First-principles data

Hf$_2$TiN$_3$ (I4/mmm, tetragonal) by PBEsol → volume of the conventional unit cell (Z = 2) 130.0 Å³
cristobalite-type boron phosphate (I$\bar{4}$, tetragonal) by PET-MAD-S 1.6 (machine-learned potential) → volume of the conventional unit cell 126.7 Å³, number of formula units Z 2
IrTe8I5 (P-1) by r2SCAN+rVV10 → volume of the conventional unit cell (28 atoms) 1005 Å³
Sr$_2$IrH$_5$ (I4mm, tetragonal) by LDA → volume of the conventional unit cell 209.0 Å³, number of formula units Z 2
CsCuF$_4$ (I4/mcm, tetragonal) by r2SCAN → volume of the conventional unit cell (Z = 4) 471.6 Å³, volume per atom 19.65 Å³
Zr$_3$CN$_2$ (P$\bar{3}$m1, trigonal) by PBEsol → volume of the conventional unit cell (Z = 2) 145.7 Å³
Mo(PO$_4$)F (C2/m, monoclinic) by r2SCAN+U → volume of the conventional unit cell (Z = 4) 366.5 Å³
BeCuGaSe$_3$ (Cm, monoclinic) by PBEsol → volume of the conventional unit cell (Z = 2) 237.8 Å³
K$_2$CoPt$_3$Te$_6$ (P$\bar{3}$m1, trigonal) by r2SCAN+rVV10 → volume of the conventional unit cell (12 atoms) 336.2 Å³
sodium bismuth sulfide (R$\bar{3}$m, rhombohedral) by LDA+U → volume of the conventional unit cell (hexagonal axes) 272.3 Å³, number of formula units Z 3
LiTlIn$_2$C$_2$ (P$\bar{6}$m2, hexagonal) by PET-MAD-S 1.6 (machine-learned potential) → volume of the conventional unit cell 110.6 Å³, number of formula units Z 1, volume per atom 18.43 Å³
In4AsSb3 (P3m1) by PET-OMat-S (machine-learned potential) → volume of the conventional unit cell (8 atoms) 278.7 Å³
RbCl$_2$ (I4/mmm, tetragonal) by r2SCAN+D3(BJ)-ATM → volume of the conventional unit cell 407.8 Å³, number of atoms in the cell 12
LaZrGe (Fmmm) by HSE12s → volume of the conventional unit cell 616.5 Å³, number of formula units Z 8
MgTaPd$_2$ (Cmmm, orthorhombic) by PBEsol → volume of the conventional unit cell (Z = 4) 251.1 Å³
Pb7S4Se3 (R-3m) by PBEsol → volume of the conventional unit cell (hexagonal axes) 1124 Å³, number of atoms in the cell 42
Ta$_2$Fe$_3$P (P6$_3$/mmc, hexagonal) by r2SCAN → volume of the conventional unit cell 155.5 Å³, number of formula units Z 2
PrH2 (Fm-3m) by r2SCAN → volume of the conventional unit cell (12 atoms) 171.8 Å³, volume per atom 14.32 Å³
ordered Zn$_{0.5}$Cd$_{0.5}$O (P$\bar{4}$m2, tetragonal) by AM05 → volume of the conventional unit cell 55.14 Å³, number of atoms in the cell 4
grossular (Ca$_3$Al$_2$Si$_3$O$_{12}$) by r2SCANh → volume of the conventional unit cell 1651 Å³, number of atoms in the cell 160
rock-salt tantalum mononitride by revPBE+D3 → volume of the conventional unit cell 83.52 Å³, number of formula units Z 4
LaMg$_2$GaO$_5$ (P$\bar{1}$, triclinic) by r2SCAN → volume of the conventional unit cell 433.8 Å³, number of formula units Z 4
rock-salt sodium bromide (Fm$\bar{3}$m, cubic) by r2SCAN → volume of the conventional unit cell (Z = 4) 210.2 Å³, volume per atom 26.28 Å³
Co$_3$Pd (Imm2, orthorhombic) by PBEsol → volume of the conventional unit cell 93.06 Å³, number of formula units Z 2
ZrMoN$_2$ (P$\bar{6}$m2, hexagonal) by SevenNet-0 (machine-learned potential) → volume of the conventional unit cell 52.39 Å³, number of atoms in the cell 4
IrZn$_6$ (Fm$\bar{3}$m, cubic) by r2SCAN → volume of the conventional unit cell 418.3 Å³, number of atoms in the cell 28
MgIn2As2 (P63/mmc) by PBEsol → volume of the conventional unit cell (10 atoms) 245.2 Å³
copper indium oxide (Pna2$_1$, orthorhombic) by PBE → volume of the conventional unit cell (Z = 4) 285.9 Å³
calcium pyrovanadate (P$\bar{1}$, triclinic) by PBE+U → volume of the conventional unit cell (22 atoms) 304.0 Å³, volume per atom 13.82 Å³
Cd4TeS3 (P-43m) by PBEsol → volume of the conventional unit cell (8 atoms) 215.8 Å³
Cu$_2$Al$_3$AsSe$_4$ (I$\bar{4}$m2, tetragonal) by r2SCAN → volume of the conventional unit cell (Z = 2) 436.8 Å³
Ni$_5$SiBi (I4/mmm, tetragonal) by r2SCAN → volume of the conventional unit cell (28 atoms) 353.4 Å³, volume per atom 12.62 Å³